DFT results

Calculations on the (001) surface of Ti4CO5 (C2/m) (terminated by a half-occupied layer of O, with O and Ti beneath) with r2SCAN+U yield a γ_surf of 0.84 J m-2.
With HSE12s, we obtain for the (11-20) surface of Ca2Ni3CuSi2 (P3m1) (9.9 Å film) (remark: doubtful: it includes the strain energy of another functional's geometry) a γ_surf of 1.39 J m-2.
With r²SCAN, we obtain for the (110) surface of Ti2SrO5 (Pnma) a γ_surf of 0.95 J m-2.
With r²SCAN, we obtain for the (110) surface of AlMnCu2 Heusler alloy (Fm-3m) (AlMnCu2-terminated, with AlMnCu2 beneath) a γ_surf of 1.58 J m-2.
Calculations on the (11-20) surface of Mg2SrP2 (P-3m1) (d_slab = 12.8 Å) with LAK (remark: doubtful: it includes the strain energy of another functional's geometry) yield a γ_surf of 0.96 J m-2.
With r²SCAN, we obtain for the (101) surface of theta-Ga2Cu (P4/mmm) (Ga-terminated, with Cu beneath) a γ_surf of 0.81 J m-2.
Calculations on the (101) surface of WFe4B2P (I4/mcm) with r²SCAN yield a γ_surf of 2.35 J m-2.
Calculations on the (001) surface of BaLaZr3Os2SnS (I4/mmm) with r²SCAN yield a γ_surf of 0.36 J m-2.
Calculations on the (121) surface of Zn2Mg5Ba (Immm) with r²SCAN yield a γ_surf of 0.72 J m-2.
With r²SCAN, we obtain for the (010) surface of HgCu2SiTeS3 (Cm) a γ_surf of 0.39 J m-2.
With r²SCAN, we obtain for the (011) surface of AlNi2Nd2 (Immm) (Nd-terminated, with Ni beneath) a γ_surf of 1.09 J m-2.
Calculations on the (10-11) surface of AlV4C3 MAX phase with r²SCAN yield a γ_surf of 2.39 J m-2.